{"formula": "Fe4O5", "sg": "Cmcm", "xc": "BLYP", "unit-cell volume (36 atoms) [Å³]": 370.1}
{"formula": "TiCu", "sg": "Cmmm", "xc": "r2SCAN meta-GGA", "unit-cell volume [Å³]": 112.2, "number of atoms in the cell": 8}
{"formula": "shandite-type Ni3In2Se2", "xc": "r2SCAN meta-GGA", "cell volume V (hexagonal axes, 21 atoms) [Å³]": 360.1, "volume per atom [Å³]": 17.15}
{"formula": "MgZn2S3", "sg": "P3m1", "xc": "PBEsol+D3", "unit cell volume [Å³]": 118.7, "number of formula units Z": 1, "volume per atom [Å³]": 19.79}
{"formula": "HfZr3O8", "sg": "I-42m", "xc": "WC", "unit cell volume [Å³]": 266.1, "number of formula units Z": 2}
{"formula": "Zn6Se2STe3", "sg": "P31m", "xc": "PET-MAD-S 1.6 (machine-learned potential)", "unit cell volume [Å³]": 300.6, "number of atoms in the cell": 12}
{"formula": "Rb7Mo3O13", "sg": "P-1", "xc": "r2SCAN+U", "unit cell volume (Z = 2) [Å³]": 976.1}
{"formula": "Li2PdAl", "sg": "F-43m", "xc": "PET-MAD-S 1.6 (machine-learned potential)", "volume of the conventional unit cell (Z = 4) [Å³]": 225.0, "volume per atom [Å³]": 14.06}
{"formula": "normal spinel Mg2SnO4", "xc": "DFT (PBE)", "cell volume V [Å³]": 650.9, "number of formula units Z": 8}
{"formula": "TaWCN", "sg": "R3m", "xc": "DFT (PBEsol)", "unit cell volume (hexagonal axes) [Å³]": 128.1, "number of atoms in the cell": 12}
{"formula": "TiRh", "sg": "P4/mmm", "xc": "DFT-LDA", "conventional cell volume [Å³]": 28.16, "number of formula units Z": 1}
{"formula": "NaLuRhSb", "sg": "Imm2", "xc": "PBE0+SOC", "unit cell volume [Å³]": 151.0, "number of atoms in the cell": 8, "volume per atom [Å³]": 18.88}